Computed values

| crystal | space group | system | lab value | theory | remark | result |
|---|---|---|---|---|---|---|
| Ag1 Al1 Hg2 Te4 | I-42m, No. 121 | at T = 300 K | - | r2SCAN+rVV10 | - | lattice thermal conductivity (κ<sub>l</sub>) along [100] 0.61 W/m·K; b-axis lattice thermal conductivity 0.61 W/m·K; lattice thermal conductivity along the c axis 0.43 W/m·K |
| C14H10N4O6S | P-1 | - | - | r2SCAN+rVV10 | - | energy separation between the two highest valence bands 0.05 eV |
| Er1 Ga4 Ni1 | Cmcm, No. 63 | - | - | r2SCAN | - | volume-normalized absorption cross section of a small nanosphere in water (400–700 nm) 12 μm²/μm³; volume-normalized absorption cross section of a small nanosphere in water (700–1350 nm) 4.0 μm²/μm³ |
| Li4MnCr3(PO4)4 | Pm | - | - | r2SCAN+U | - | mean net atomic charge of Li from Bader analysis 0.91 e; mean net atomic charge of Mn from Bader analysis 1.60 e; mean net atomic charge of Cr from Bader analysis 1.55 e; mean net atomic charge of P from Bader analysis 3.86 e; mean net atomic charge of O from Bader analysis -1.58 e |
| Be1 N4 Si2 Zn1 | I-4, No. 82 | B on the Si site | - | the study of a defect (r2SCAN, against HSE06's band edges) | - | ΔE<sub>f</sub> of the defect at midgap under optimal growth conditions for its formation 2.10 eV |
| Dy3CuSnS7 | P63 | - | - | r2SCAN | - | ν of the strongest IR band 203 cm⁻¹; highest infrared intensity among the vibrational modes 1107 km/mol; total intensity of the IR-active modes 4552 km/mol; highest polar LO phonon frequency 398 cm⁻¹ |
| Co2 Ti3 | P4/mmm, No. 123 | - | - | r2SCAN | - | ħω_p (intraband, unscreened) 3.44 eV; lowest principal unscreened plasma frequency 2.68 eV; lowest plasmon excitation energy 16.20 eV; solar absorptance of an opaque sample 46 %; visible transmittance T<sub>vis</sub> at a film thickness of 10 nm 22 %; hyperbolic bandwidth 0.00 eV |
| orthorhombic SrSnO<sub>3</sub> (001)/tetragonal CuInSe<sub>2</sub> (110) | - | - | - | r2SCAN+rVV10 | - | work of separation (WoS) 1.20 J/m2; minimum interfacial distance 1.96 Å; interface dipole Δ -0.533 eV |
| AgIn2SbTe2 | I-4m2 | at 300 K | - | r2SCAN+rVV10 | - | third-order force as a percentage of the second-order force for classical thermal displacements 22; Γ<sub>4ph</sub> as a percentage of Γ<sub>total</sub> for heat-carrying phonons 31; percent of lattice heat conduction due to interband phonon tunneling 4 |
| C<sub>28</sub>H<sub>28</sub>N<sub>2</sub>NiO<sub>2</sub>S<sub>4</sub> | P-1, No. 2 | - | - | HSE06 | - | calculated minimum direct band gap 3.12 eV |
| Ti1 W1 | Pmm2, No. 25 | - | - | HISS | doubtful: the average over energy may be far from the value at the Fermi level itself, and can even change the other way | DOS near E<sub>F</sub> (about ±0.2 eV) 0.402 states/eV per atom |
| P1 S12 Zr7 | R-3, No. 148 | - | - | r2SCAN | - | ε′(633 nm) 12; imaginary relative permittivity (2nk) at 633 nm 5.0 |
| V4MnRu | P4/mmm | - | - | r2SCAN | - | V 3d contribution to N(E<sub>F</sub>) in states per eV per V atom 0.44; Mn 3d contribution to N(E<sub>F</sub>) in states per eV per Mn atom 0.31; Ru 4d contribution to N(E<sub>F</sub>) in states per eV per Ru atom 0.18 |
| In1 O8 Te2 V1 | P2<sub>1</sub>/c, No. 14 | - | - | r2SCAN+rVV10 | - | minimum V–O interatomic distance 1.62 Å; minimum Te–O interatomic distance 1.86 Å; minimum In–O interatomic distance 2.07 Å |
| Al1 Ca1 O1 P1 | P6<sub>3</sub>mc, No. 186 | - | - | r2SCAN | - | lowest optical phonon frequency at Γ (imaginary shown as negative) 97.95 cm⁻¹; lattice thermal conductivity (κ<sub>xx</sub> + κ<sub>yy</sub> + κ<sub>zz</sub>)/3 at room temperature 13.12 W/m·K; κ<sub>L</sub> perpendicular to c at room temperature 14.84 W/m·K; phonon thermal conductivity along the c-axis at room temperature 9.696 W/m·K; orientation-averaged phonon thermal conductivity at room temperature for isotopically pure material 13.30 W/m·K |
| Cr1 O6 Pd2 | P-1, No. 2 | at T = 300 K | - | r2SCAN+rVV10 | - | lattice thermal conductivity (κ<sub>l</sub>) along [100] 34 W/m·K; b-axis lattice thermal conductivity 12 W/m·K; lattice thermal conductivity along the c axis 18 W/m·K |
| luzonite-type InGa<sub>3</sub>P<sub>4</sub> | - | - | - | r2SCAN | - | bandgap temperature coefficient dE_g/dT at room temperature -0.36 meV/K; band gap ZPR -78 meV; band-gap renormalisation ΔE<sub>g</sub> at room temperature -146 meV; band gap shift ΔE<sub>g</sub> at room temperature relative to 0 K -68 meV; average high-frequency dielectric constant ε<sub>∞</sub> 9.50 |
| C20H22O6 | C2 | - | - | r2SCAN+rVV10 | - | stiffness matrix element C<sub>46</sub> -2.9 GPa |
| Mn1 O12 Sn3 Sr4 | Im-3m, No. 229 | - | - | r2SCAN+U | - | V/N 12.8 Å3/atom |
| diamond-cubic Ge | Fd-3m, No. 227 | substitutional Na, under the most favorable growth conditions for the defect | - | r2SCAN with HSE06 band edges | - | defect formation energy at the valence band maximum (q = -2) 4.02 eV; defect formation energy at the valence band maximum (q = -3) 4.51 eV |
| film of AuPt on amorphous HfO<sub>2</sub> | - | - | - | r2SCAN | a learned potential made the glass | work function of the separated electrode 5.29 eV; unrelaxed work of adhesion 1.14 J/m2 |
| Ni2HfAs2 | P-3m1 | - | - | r2SCAN | - | V/N 15.8 Å3/atom |
| Na1 Sc1 Te4 | P4/nbm, No. 125 | - | - | r2SCAN+rVV10 | - | D(E<sub>F</sub>) with spin-orbit interaction 0.10 per eV per atom |
| As1 Hg1 S2 | C2, No. 5 | - | - | r2SCAN+rVV10 shifted to the HSE06 gap | - | n(0) 2.76; high-frequency relative permittivity 7.60; real part of the complex refractive index at 589 nm 3.04; Δn(λ → ∞) 0.367; birefringence at a wavelength of 589 nm 0.478; E<sub>onset</sub> (direct absorption, α = 1/μm) 2.56 eV |
| AgTeS | P1 | - | - | r2SCAN+rVV10 | without LO-TO splitting | ω<sub>max</sub>(Γ) 270 cm⁻¹ |
| Al2 Mg1 Si2 | P-3m1, No. 164 | spin-orbit: if heavy | - | r2SCAN with the coupling to phonons | - | Sommerfeld coefficient γ (r2SCAN, SOC-corrected where applicable) 1.93 mJ/(mol K²) |
| Ni1 S2 | R-3m, No. 166 | - | Ni1 S2 (vaesite, Pa-3): density 4.45 g/cm³ (calculated from X-ray cell) | r2SCAN+rVV10 | - | energy above the ground-state hull 143 meV per atom; E<sub>coh</sub> 4.00 eV/atom; calculated density 3.66 g/cm³ |
| C<sub>14</sub>H<sub>10</sub>HgN<sub>6</sub>S<sub>2</sub> | C2/c, No. 15 | - | - | r2SCAN+rVV10 | - | hydrogen 1s occupation number per atom 0.7; normalized first moment of the occupied H 1s projected density of states about the VBM -5.73 eV; sulfur 3p occupation number per atom 4.3; normalized first moment of the occupied S 3p projected density of states about the VBM -2.47 eV |
| CaMo2O7 | P21 | - | - | r2SCAN | - | stiffness matrix element C<sub>11</sub> 63.2 GPa; stiffness matrix element C<sub>12</sub> 12.2 GPa; stiffness matrix element C<sub>13</sub> 12.1 GPa; stiffness matrix element C<sub>22</sub> 51.6 GPa; stiffness matrix element C<sub>23</sub> -5.1 GPa; stiffness matrix element C<sub>33</sub> 61.1 GPa |
| Ca1 Mg1 Pb2 Sr2 | Pmc2<sub>1</sub>, No. 26 | superlattice period 1 + 1 | - | SevenNet-0 (machine-learned potential) | - | bulk modulus 31 GPa |
| Na4 S8 Sm3 Tm1 | R-3m, No. 166 | - | - | r2SCAN shifted to the HSE06 gap | 4f levels left out | E<sub>onset</sub> (direct absorption, α = 1/μm) 3.78 eV; calculated excess of the optical onset over the energy gap 0.68 eV; E<sub>onset</sub> (direct absorption, α = 10/μm) 3.89 eV; linear absorption coefficient (direct transitions, 589 nm) 0.00 per μm; ideal solar cell efficiency for a 0.5 μm thick absorber with direct absorption only 0.6 % |
| Cr1 K3 Mn1 O8 | R3m, No. 160 | - | - | r2SCAN | - | maximum energy harvesting figure of merit 0.11 GPa |